DFT results

- Sc3SbSe2 (space group C2/c, monoclinic): MACE-MPA-0 (machine-learned potential) unit cell volume 531.6 Å³, number of atoms in the cell 24
- orthorhombic lanthanum orthochromite: r2SCAN meta-GGA unit cell volume (20 atoms) 234.8 Å³, volume per atom 11.74 Å³
- Ba4CoS5 (space group P4/mmm, tetragonal): r2SCAN meta-GGA unit cell volume 337.3 Å³, number of formula units Z 1, volume per atom 33.73 Å³
- La2NBr3 (space group Ibam): r2SCAN+rVV10 unit cell volume (24 atoms) 651.6 Å³
- δ-strontium metasilicate: r2SCAN meta-GGA unit cell volume (30 atoms) 425.1 Å³, volume per atom 14.17 Å³
- cubic dimagnesium stannide: r2SCAN meta-GGA unit cell volume 307.6 Å³, number of atoms in the cell 12
- LiHV2O6 (space group R3, rhombohedral): DFT (PBE) unit cell volume (hexagonal axes, Z = 3) 269.7 Å³
- Li4CaGa2 (space group P4_2/mnm, tetragonal): r2SCAN meta-GGA unit cell volume 275.7 Å³, number of formula units Z 2, volume per atom 19.69 Å³
- Hf2TaWN2 (space group P4mm, tetragonal): PET-OMat-S (machine-learned potential) unit cell volume (Z = 1) 85.23 Å³
- InB2As2Sb (space group Imm2): DFT (PBEsol) unit cell volume 221.9 Å³, number of formula units Z 2, volume per atom 18.49 Å³
- HfRhBi (space group F-43m, cubic): r2SCAN+rVV10 unit cell volume (12 atoms) 256.7 Å³
- Fe5Pt6Ni (space group Cmmm, orthorhombic): PET-OMat-S (machine-learned potential) unit cell volume 333.7 Å³, number of formula units Z 2, volume per atom 13.91 Å³
- KRhF6 (space group R-3): r2SCAN meta-GGA unit cell volume (hexagonal axes) 343.8 Å³, number of formula units Z 3, volume per atom 14.32 Å³
- InSb2Se3S3 (space group P-31m, trigonal): r2SCAN+rVV10 unit cell volume 444.6 Å³, number of atoms in the cell 18, volume per atom 24.70 Å³
- Ti3WCo2 (space group P4/mmm, tetragonal): HSE06 hybrid DFT unit cell volume (Z = 1) 83.33 Å³
- In3Te2 (space group R-3m, rhombohedral): r2SCAN meta-GGA unit cell volume (hexagonal axes, Z = 3) 464.7 Å³
- Mg5STe4 (space group I-4m2): PET-OMat-S+D3(BJ) (machine-learned potential) unit cell volume (20 atoms) 609.3 Å³, volume per atom 30.47 Å³
- CoNi3Pt2 (space group P-3m1, trigonal): r2SCAN meta-GGA unit cell volume (12 atoms) 151.0 Å³, volume per atom 12.58 Å³
- KZrO3 (space group C2/m, monoclinic): r2SCAN+D3(BJ) unit cell volume 286.6 Å³, number of atoms in the cell 20
- Rb3Ca2Cl7 (space group I4/mmm): r2SCAN+rVV10 unit cell volume 757.0 Å³, number of formula units Z 2
- Hg6S2TeSe3 (space group P1): HSE06 hybrid DFT unit cell volume (Z = 1) 350.1 Å³
- ZrNb2WSe8 (space group Pmm2): r2SCAN+D3(BJ) unit cell volume (Z = 1) 270.2 Å³, volume per atom 22.51 Å³
- TaWRu4Rh2 (space group P4/mmm, tetragonal): BEEF-vdW unit cell volume 117.5 Å³, number of formula units Z 1
- BaMgZn5P2 (space group P4/mmm, tetragonal): DFT (PBEsol) unit cell volume 164.9 Å³, number of atoms in the cell 9
- Be12Ta (space group I4/mmm, tetragonal): PET-OMat-S (machine-learned potential) unit cell volume (Z = 2) 224.6 Å³
- ordered GaP0.4As0.6 (space group C2, monoclinic): SOGGA unit cell volume 427.0 Å³, number of atoms in the cell 20, volume per atom 21.35 Å³
- YTaSe3S3 (space group Pm, monoclinic): PBE+D3(BJ) unit cell volume 169.9 Å³, number of atoms in the cell 8, volume per atom 21.24 Å³
- HfTi2Fe3Co3Ga3 (space group Imm2): PET-OMat-S (machine-learned potential) unit cell volume 304.9 Å³, number of atoms in the cell 24
- LaPbAlNbO6 (space group P4/nmm, tetragonal): MACE-MPA-0 (machine-learned potential) unit cell volume (Z = 2) 252.5 Å³
- Sc3CuO6 (space group P-1): HSE06 hybrid DFT unit cell volume (Z = 1) 108.4 Å³
- r-BS (space group R-3m): rev-vdW-DF2 unit cell volume (hexagonal axes) 163.9 Å³, number of formula units Z 6, volume per atom 13.66 Å³
- MgZn7Si4 (space group P-43m, cubic): BEEF-vdW unit cell volume 215.5 Å³, number of formula units Z 1, volume per atom 17.96 Å³